Computed values

With r2SCAN+rVV10, we obtain for the (010) surface of AuAlTe2 (Ibam, orthorhombic) (top layer Te, then AuAl) a cleavage energy of 22.5 meV/Å² and a tensile surface stress averaged over directions of 0.4 N/m.